Computed values

1. HfNi3 [R-3m]: HSE06+SOC intrinsic electron or hole concentration at room temperature 1.1e+21 cm⁻³, intrinsic electron or hole concentration at 600 K 1.1e+21 cm⁻³, intrinsic electron or hole concentration at 900 K 1.2e+21 cm⁻³
2. TiS2 [R-3m]: r²SCAN+SOC (remark: The undoped crystal's own electrons and holes change the coefficient by 10 μV/K or more up to 10¹⁹ per cm³ at 300 K, up to 10²⁰ at 600 K and up to 10²⁰ at 900 K, and the second set's often at heavier doping and lower temperature too. Those values hang on the gap, and on giving electrons and holes the same relaxation time. r2SCAN usually makes a gap too narrow. HSE06 gives these bands a gap of 0.61 eV) intrinsic electron or hole concentration at room temperature 1.8e+18 cm⁻³, intrinsic electron or hole concentration at 600 K 2.3e+19 cm⁻³, intrinsic electron or hole concentration at 900 K 7.5e+19 cm⁻³
3. YB4 [P4/mbm]: r²SCAN+SOC (remark: The undoped crystal's own electrons and holes change the coefficient by 10 μV/K or more up to 10²¹ per cm³ at 300 K, up to 10²¹ at 600 K and up to 10²¹ at 900 K, and the second set's often at heavier doping and lower temperature too. Those values hang on the overlap, and on giving electrons and holes the same relaxation time. r2SCAN can close a real gap. HSE06 gives these bands no gap) intrinsic electron or hole concentration at room temperature 8.5e+20 cm⁻³, intrinsic electron or hole concentration at 600 K 9e+20 cm⁻³, intrinsic electron or hole concentration at 900 K 9.8e+20 cm⁻³
4. LaZnSn [P6_3/mmc]: HSE06+SOC intrinsic electron or hole concentration at room temperature 4.8e+20 cm⁻³, intrinsic electron or hole concentration at 600 K 5.1e+20 cm⁻³, intrinsic electron or hole concentration at 900 K 5.5e+20 cm⁻³
5. vacancy-ordered double perovskite Rb2PtI6: HSE06+SOC intrinsic electron or hole concentration at 600 K 1.4e+16 cm⁻³, intrinsic electron or hole concentration at 900 K 5.8e+17 cm⁻³
6. AgHg2InSe4 [Cm]: r²SCAN+SOC (remark: The undoped crystal's own electrons and holes change the coefficient by 10 μV/K or more up to 10¹⁹ per cm³ at 300 K, up to 10²⁰ at 600 K and up to 10²⁰ at 900 K, and the second set's often at heavier doping and lower temperature too. Those values, of which some even have their sign reversed, hang on the gap, and on giving electrons and holes the same relaxation time. r2SCAN usually makes a gap too narrow. HSE06 gives these bands a gap of 0.23 eV) intrinsic electron or hole concentration at room temperature 3.4e+18 cm⁻³, intrinsic electron or hole concentration at 600 K 1.1e+19 cm⁻³, intrinsic electron or hole concentration at 900 K 2.2e+19 cm⁻³
7. ordered Hg0.25Cd0.75Te [P-43m]: HSE06+SOC intrinsic electron or hole concentration at 600 K 3e+15 cm⁻³, intrinsic electron or hole concentration at 900 K 8.6e+16 cm⁻³
8. SrCaZnN2 [I4mm]: HSE06+SOC intrinsic electron or hole concentration at 900 K 5.9e+15 cm⁻³
9. CaSn2O4 [Imma]: r²SCAN+SOC intrinsic electron or hole concentration at 900 K 1.4e+15 cm⁻³
10. NaTa3N5 [Cmcm]: HSE06+SOC intrinsic electron or hole concentration at room temperature 2.7e+21 cm⁻³, intrinsic electron or hole concentration at 600 K 2.8e+21 cm⁻³, intrinsic electron or hole concentration at 900 K 2.9e+21 cm⁻³
11. In2AlAsSe3 [Cm]: r²SCAN+SOC (remark: The undoped crystal's own electrons and holes change the coefficient by 10 μV/K or more up to 10¹⁸ per cm³ at 900 K, and the second set's often at heavier doping and lower temperature too. Those values hang on the gap, and on giving electrons and holes the same relaxation time. r2SCAN usually makes a gap too narrow. HSE06 gives these bands a gap of 1.36 eV) intrinsic electron or hole concentration at 600 K 4.5e+15 cm⁻³, intrinsic electron or hole concentration at 900 K 1.7e+17 cm⁻³
12. CdP2 [I4122]: HSE06+SOC intrinsic electron or hole concentration at 900 K 1.1e+16 cm⁻³
13. DyMoB4 [Pbam]: HSE intrinsic electron or hole concentration at room temperature 2.9e+15 cm⁻³, intrinsic electron or hole concentration at 600 K 1.2e+18 cm⁻³, intrinsic electron or hole concentration at 900 K 1.3e+19 cm⁻³